First-principles data

Q: What does r2SCAN with spin–orbit coupling give for MgCoSb (R3̄m)?
A: The cobalt orbital moment m_orb for S ∥ a is 0.079 μB.

Task: estimate the r2SCAN with spin–orbit coupling result for Fe₆NiPt (Cmmm).
Answer: m_orb(Ni) for M ∥ c 0.057 μB and Ni orbital moment for magnetization along the b axis 0.058 μB

Q: What does r2SCAN with spin–orbit coupling give for GaCrF₆ (R3̄)?
A: The m_orb(Cr) for M ∥ c is -0.028 μB and the chromium orbital moment m_orb for S ∥ a is -0.028 μB.

Task: estimate the r2SCAN with spin–orbit coupling result for Fe2Co2Ni (I4/mmm).
Answer: m_orb(Co) for M ∥ c 0.060 μB, m_orb(Ni) for M ∥ c 0.057 μB, Co orbital moment for magnetization along the b axis 0.061 μB and Ni orbital moment for magnetization along the b axis 0.051 μB

Task: estimate the r2SCAN with spin–orbit coupling result for NaHf2VF11 (C2/m).
Answer: V orbital moment for magnetization along the b axis -0.031 μB

Q: What does r2SCAN with spin–orbit coupling give for Fe₃Co₄Rh (P4/mmm)?
A: The m_orb(Co) for M ∥ c is 0.058 μB and the cobalt orbital moment m_orb for S ∥ a is 0.061 μB.

Q: What does r2SCAN with spin–orbit coupling give for FeNi₂P (Pnma)?
A: The m_orb(Ni) for M ∥ c is 0.006 μB.

Q: What does r2SCAN with spin–orbit coupling give for TiNbVAl (F4̄3m)?
A: The titanium orbital moment m_orb for S ∥ a is -0.013 μB, the niobium orbital moment m_orb for S ∥ a is -0.007 μB and the vanadium orbital moment m_orb for S ∥ a is -0.029 μB.

Task: estimate the r2SCAN with spin–orbit coupling result for Lu₆FeSb₂ (P6̄2m).
Answer: iron orbital moment m_orb for S ∥ a 0.043 μB

Task: estimate the r2SCAN with spin–orbit coupling result for GeVTe₆ (C2/m).
Answer: V orbital moment for magnetization along [1 0 0.09] -0.004 μB and V orbital moment for magnetization along the b axis -0.005 μB

Task: estimate the r2SCAN with spin–orbit coupling result for Mg₂Co₂Ga (P4/mbm).
Answer: m_orb(Co) for M ∥ c 0.056 μB and cobalt orbital moment m_orb for S ∥ a 0.057 μB

Q: What does r2SCAN with spin–orbit coupling give for MoCr₂B₄ (Immm)?
A: The Mo orbital moment for magnetization along the b axis is -0.002 μB.

Q: What does r2SCAN with spin–orbit coupling give for Rh₂ZrIn (Fm3̄m)?
A: The rhodium orbital moment m_orb for S ∥ a is 0.007 μB.

Task: estimate the r2SCAN with spin–orbit coupling result for VCo₁₀B₃ (Fm3̄m).
Answer: vanadium orbital moment m_orb for S ∥ a -0.012 μB

Task: estimate the r2SCAN with spin–orbit coupling result for Y₁₂Fe₆Zn (Im3̄).
Answer: yttrium orbital moment m_orb for S ∥ a -0.003 μB and iron orbital moment m_orb for S ∥ a 0.039 μB

Q: What does r2SCAN with spin–orbit coupling give for C15 NbCo₂ (Fd3̄m)?
A: The cobalt orbital moment m_orb for S ∥ a is 0.075 μB.